Simulation summary

Q: What does r2SCAN with spin–orbit coupling give for holes in Zr2O(AsO4)2 (C2/m)?
A: The highest power factor over relaxation time (300 K) is 9.5 ×10¹⁰ W/(m K² s), the highest power factor over relaxation time (600 K) is 18 ×10¹⁰ W/(m K² s) and the highest power factor over relaxation time (900 K) is 19 ×10¹⁰ W/(m K² s).

Task: estimate the r2SCAN with spin–orbit coupling result for holes in the valence band of Re4Si7 (Cm) (remark: The undoped crystal's own electrons and holes change the coefficient by 10 μV/K or more up to 10¹⁹ per cm³ at 300 K, up to 10²⁰ at 600 K and up to 10²⁰ at 900 K, and the second set's often at heavier doping and lower temperature too. Those values, of which some even have their sign reversed, hang on the overlap, and on giving electrons and holes the same relaxation time. HSE06 gives these bands a gap of 0.25 eV).
Answer: highest power factor over relaxation time (300 K) 6.1 ×10¹⁰ W/(m K² s), highest power factor over relaxation time (600 K) 9.8 ×10¹⁰ W/(m K² s) and highest power factor over relaxation time (900 K) 11 ×10¹⁰ W/(m K² s)

Q: What does r2SCAN with spin–orbit coupling give for holes in CuAu-I ordered InGaAs2 (P-4m2) (remark: The undoped crystal's own electrons and holes change the coefficient by 10 μV/K or more up to 10¹⁸ per cm³ at 600 K and up to 10¹⁹ at 900 K, and the second set's often at heavier doping and lower temperature too. Those values, of which some even have their sign reversed, hang on the gap, and on giving electrons and holes the same relaxation time. r2SCAN usually makes a gap too narrow. HSE06 gives these bands a gap of 0.59 eV)?
A: The highest power factor over relaxation time (300 K) is 7.3 ×10¹⁰ W/(m K² s), the highest power factor over relaxation time (600 K) is 27 ×10¹⁰ W/(m K² s) and the highest power factor over relaxation time (900 K) is 54 ×10¹⁰ W/(m K² s).

Task: estimate the r2SCAN with spin–orbit coupling result for holes in the valence band of AgIr(SO4)2 (C2/m).
Answer: highest power factor over relaxation time (300 K) 14 ×10¹⁰ W/(m K² s), highest power factor over relaxation time (600 K) 16 ×10¹⁰ W/(m K² s) and highest power factor over relaxation time (900 K) 14 ×10¹⁰ W/(m K² s)

Q: What does r2SCAN with spin–orbit coupling give for holes in the valence band of Sc3TaO7 (C2221)?
A: The highest power factor over relaxation time (300 K) is 12 ×10¹⁰ W/(m K² s), the highest power factor over relaxation time (600 K) is 19 ×10¹⁰ W/(m K² s) and the highest power factor over relaxation time (900 K) is 22 ×10¹⁰ W/(m K² s).

Q: What does HSE06 with spin–orbit coupling give for electrons in KTlCl4 (I41/a)?
A: The highest power factor over relaxation time (300 K) is 3.2 ×10¹⁰ W/(m K² s), the highest power factor over relaxation time (600 K) is 8.3 ×10¹⁰ W/(m K² s) and the highest power factor over relaxation time (900 K) is 13 ×10¹⁰ W/(m K² s).

Task: estimate the r2SCAN with spin–orbit coupling result for holes in the valence band of CdO (P63mc) (remark: The undoped crystal's own electrons and holes change the coefficient by 10 μV/K or more up to 10¹⁹ per cm³ at 300 K, up to 10²⁰ at 600 K and up to 10²⁰ at 900 K, and the second set's often at heavier doping and lower temperature too. Those values, of which some even have their sign reversed, hang on the gap, and on giving electrons and holes the same relaxation time. r2SCAN usually makes a gap too narrow).
Answer: highest power factor over relaxation time (300 K) 12 ×10¹⁰ W/(m K² s), highest power factor over relaxation time (600 K) 31 ×10¹⁰ W/(m K² s) and highest power factor over relaxation time (900 K) 48 ×10¹⁰ W/(m K² s)

Q: What does r2SCAN with spin–orbit coupling give for electrons in the conduction band of Sr3AlSb3 (Cmce) (remark: The undoped crystal's own electrons and holes change the coefficient by 10 μV/K or more up to 10¹⁹ per cm³ at 900 K, and the second set's often at heavier doping and lower temperature too. Those values hang on the gap, and on giving electrons and holes the same relaxation time. r2SCAN usually makes a gap too narrow. HSE06 gives these bands a gap of 0.83 eV)?
A: The highest power factor over relaxation time (600 K) is 14 ×10¹⁰ W/(m K² s) and the highest power factor over relaxation time (900 K) is 22 ×10¹⁰ W/(m K² s).

Q: What does HSE06 with spin–orbit coupling give for electrons in the conduction band of BaLaCuSe2S (Cmcm)?
A: The highest power factor over relaxation time (300 K) is 3.3 ×10¹⁰ W/(m K² s), the highest power factor over relaxation time (600 K) is 9.0 ×10¹⁰ W/(m K² s) and the highest power factor over relaxation time (900 K) is 16 ×10¹⁰ W/(m K² s).

Task: estimate the r2SCAN with spin–orbit coupling result for electrons in the conduction band of Al2Se2S (Imm2).
Answer: highest power factor over relaxation time (with a coefficient of at least 100 microvolt per K, 300 K) 6.8 ×10¹⁰ W/(m K² s) and highest power factor over relaxation time (with a coefficient of at least 100 microvolt per K, 600 K) 23 ×10¹⁰ W/(m K² s)

Q: What does r2SCAN with spin–orbit coupling give for electrons in the conduction band of Sr3AlO4F (I4/mcm)?
A: The highest power factor over relaxation time (300 K) is 3.7 ×10¹⁰ W/(m K² s), the highest power factor over relaxation time (600 K) is 10 ×10¹⁰ W/(m K² s) and the highest power factor over relaxation time (900 K) is 15 ×10¹⁰ W/(m K² s).

Q: What does r2SCAN with spin–orbit coupling give for electrons in the conduction band of BaHf(BO3)2 (R-3c)?
A: The highest power factor over relaxation time (300 K) is 4.9 ×10¹⁰ W/(m K² s), the highest power factor over relaxation time (600 K) is 12 ×10¹⁰ W/(m K² s) and the highest power factor over relaxation time (900 K) is 19 ×10¹⁰ W/(m K² s).

Task: estimate the HSE06 with spin–orbit coupling result for electrons in the conduction band of Ca3GaN3 (P63/m).
Answer: highest power factor over relaxation time (300 K) 2.1 ×10¹⁰ W/(m K² s), highest power factor over relaxation time (600 K) 5.9 ×10¹⁰ W/(m K² s) and highest power factor over relaxation time (900 K) 10 ×10¹⁰ W/(m K² s)

Task: estimate the r2SCAN with spin–orbit coupling result for holes in the valence band of Ba2MgGa2P4 (C2/m) (remark: The undoped crystal's own electrons and holes change the coefficient by 10 μV/K or more up to 10¹⁹ per cm³ at 600 K and up to 10²⁰ at 900 K, and the second set's often at heavier doping and lower temperature too. Those values, of which some even have their sign reversed, hang on the gap, and on giving electrons and holes the same relaxation time. r2SCAN usually makes a gap too narrow. HSE06 gives these bands a gap of 0.91 eV).
Answer: highest power factor over relaxation time (300 K) 23 ×10¹⁰ W/(m K² s), highest power factor over relaxation time (600 K) 45 ×10¹⁰ W/(m K² s) and highest power factor over relaxation time (900 K) 64 ×10¹⁰ W/(m K² s)

Task: estimate the r2SCAN with spin–orbit coupling result for holes in AgCuCdGeSe4 (I-4) (remark: The undoped crystal's own electrons and holes change the coefficient by 10 μV/K or more up to 10¹⁸ per cm³ at 300 K, up to 10¹⁹ at 600 K and up to 10²⁰ at 900 K, and the second set's often at heavier doping and lower temperature too. Those values, of which some even have their sign reversed, hang on the gap, and on giving electrons and holes the same relaxation time. r2SCAN usually makes a gap too narrow. HSE06 gives these bands a gap of 0.76 eV).
Answer: highest power factor over relaxation time (300 K) 13 ×10¹⁰ W/(m K² s), highest power factor over relaxation time (600 K) 40 ×10¹⁰ W/(m K² s) and highest power factor over relaxation time (900 K) 64 ×10¹⁰ W/(m K² s)

Q: What does HSE06 with spin–orbit coupling give for holes in the valence band of LiSi2B (P42/nmc)?
A: The highest power factor over relaxation time (with a coefficient of at least 100 microvolt per K, 300 K) is 2.2 ×10¹⁰ W/(m K² s).

Q: What does r2SCAN with spin–orbit coupling give for electrons in KNa2AuO2 (Pnnm)?
A: The highest power factor over relaxation time (300 K) is 15 ×10¹⁰ W/(m K² s), the highest power factor over relaxation time (600 K) is 42 ×10¹⁰ W/(m K² s) and the highest power factor over relaxation time (900 K) is 64 ×10¹⁰ W/(m K² s).

Task: estimate the HSE06 with spin–orbit coupling result for holes in KAuO2 (Pmmm).
Answer: highest power factor over relaxation time (300 K) 12 ×10¹⁰ W/(m K² s), highest power factor over relaxation time (600 K) 37 ×10¹⁰ W/(m K² s) and highest power factor over relaxation time (900 K) 55 ×10¹⁰ W/(m K² s)

Q: What does r2SCAN with spin–orbit coupling give for holes in the valence band of Ag3Sc(PO4)2 (C2/m) (remark: The holes are so heavy that they may hop rather than move in bands, which the calculation assumes)?
A: The highest power factor over relaxation time (300 K) is 12 ×10¹⁰ W/(m K² s), the highest power factor over relaxation time (600 K) is 11 ×10¹⁰ W/(m K² s) and the highest power factor over relaxation time (900 K) is 8.4 ×10¹⁰ W/(m K² s).

Q: What does HSE06 with spin–orbit coupling give for holes in the valence band of MgSnTe2 (R-3m)?
A: The highest power factor over relaxation time (300 K) is 1.7 ×10¹⁰ W/(m K² s), the highest power factor over relaxation time (600 K) is 5.4 ×10¹⁰ W/(m K² s) and the highest power factor over relaxation time (900 K) is 16 ×10¹⁰ W/(m K² s).

Q: What does HSE06 with spin–orbit coupling give for electrons in the conduction band of Ca(HF2)2 (Fddd)?
A: The highest power factor over relaxation time (300 K) is 3.2 ×10¹⁰ W/(m K² s), the highest power factor over relaxation time (600 K) is 8.9 ×10¹⁰ W/(m K² s) and the highest power factor over relaxation time (900 K) is 16 ×10¹⁰ W/(m K² s).

Task: estimate the HSE06 with spin–orbit coupling result for holes in the valence band of ordered InAs0.75P0.25 (Pmm2).
Answer: highest power factor over relaxation time (with a coefficient of at least 100 microvolt per K, 300 K) 6.2 ×10¹⁰ W/(m K² s) and highest power factor over relaxation time (with a coefficient of at least 100 microvolt per K, 600 K) 26 ×10¹⁰ W/(m K² s)

Q: What does HSE06 with spin–orbit coupling give for electrons in the conduction band of InTaO4 (C2/m)?
A: The highest power factor over relaxation time (300 K) is 3.3 ×10¹⁰ W/(m K² s), the highest power factor over relaxation time (600 K) is 8.6 ×10¹⁰ W/(m K² s) and the highest power factor over relaxation time (900 K) is 15 ×10¹⁰ W/(m K² s).

Q: What does HSE06 with spin–orbit coupling give for holes in half-Heusler LiInSn (F-43m)?
A: The highest power factor over relaxation time (300 K) is 6.2 ×10¹⁰ W/(m K² s), the highest power factor over relaxation time (600 K) is 20 ×10¹⁰ W/(m K² s) and the highest power factor over relaxation time (900 K) is 37 ×10¹⁰ W/(m K² s).

Task: estimate the HSE06 with spin–orbit coupling result for electrons in the conduction band of In2Te2S (C2/m).
Answer: highest power factor over relaxation time (300 K) 8.0 ×10¹⁰ W/(m K² s), highest power factor over relaxation time (600 K) 26 ×10¹⁰ W/(m K² s) and highest power factor over relaxation time (900 K) 46 ×10¹⁰ W/(m K² s)

Task: estimate the HSE06 with spin–orbit coupling result for holes in the valence band of SbAsS3 (Pnma).
Answer: highest power factor over relaxation time (300 K) 16 ×10¹⁰ W/(m K² s), highest power factor over relaxation time (600 K) 30 ×10¹⁰ W/(m K² s) and highest power factor over relaxation time (900 K) 39 ×10¹⁰ W/(m K² s)

Task: estimate the r2SCAN with spin–orbit coupling result for electrons in GaH2P3O10·2H2O (P2/c).
Answer: highest power factor over relaxation time (300 K) 2.9 ×10¹⁰ W/(m K² s), highest power factor over relaxation time (600 K) 8.3 ×10¹⁰ W/(m K² s) and highest power factor over relaxation time (900 K) 15 ×10¹⁰ W/(m K² s)

Q: What does HSE06 with spin–orbit coupling give for electrons in BaCa3Si10O6N12 (P1)?
A: The highest power factor over relaxation time (300 K) is 4.3 ×10¹⁰ W/(m K² s), the highest power factor over relaxation time (600 K) is 9.2 ×10¹⁰ W/(m K² s) and the highest power factor over relaxation time (900 K) is 14 ×10¹⁰ W/(m K² s).

Q: What does HSE06 with spin–orbit coupling give for holes in the valence band of SrAl2(PO4)2F2 (P212121) (remark: The holes are so heavy that they may hop rather than move in bands, which the calculation assumes)?
A: The highest power factor over relaxation time (300 K) is 6.2 ×10¹⁰ W/(m K² s), the highest power factor over relaxation time (600 K) is 9.8 ×10¹⁰ W/(m K² s) and the highest power factor over relaxation time (900 K) is 10 ×10¹⁰ W/(m K² s).

Q: What does r2SCAN with spin–orbit coupling give for electrons in the conduction band of SnSe5 (C2/m) (remark: The undoped crystal's own electrons and holes change the coefficient by 10 μV/K or more up to 10¹⁸ per cm³ at 600 K and up to 10¹⁹ at 900 K, and the second set's often at heavier doping and lower temperature too. Those values hang on the gap, and on giving electrons and holes the same relaxation time. r2SCAN usually makes a gap too narrow. HSE06 gives these bands a gap of 0.76 eV)?
A: The highest power factor over relaxation time (with a coefficient of at least 100 microvolt per K, 300 K) is 5.3 ×10¹⁰ W/(m K² s) and the highest power factor over relaxation time (with a coefficient of at least 100 microvolt per K, 600 K) is 26 ×10¹⁰ W/(m K² s).

Task: estimate the r2SCAN with spin–orbit coupling result for holes in CsLaCdTe3 (Cmcm).
Answer: highest power factor over relaxation time (300 K) 5.7 ×10¹⁰ W/(m K² s), highest power factor over relaxation time (600 K) 14 ×10¹⁰ W/(m K² s) and highest power factor over relaxation time (900 K) 20 ×10¹⁰ W/(m K² s)

Task: estimate the HSE06 with spin–orbit coupling result for electrons in the conduction band of Ge3TeSe2 (P21/m).
Answer: highest power factor over relaxation time (with a coefficient of at least 100 microvolt per K, 300 K) 5.6 ×10¹⁰ W/(m K² s)